First-principles data

r2SCAN meta-GGA run on tetragonal Co₂HfY (P4/mmm, No. 123) finished: volume of the unit cell (4 atoms) = 69.76 Å³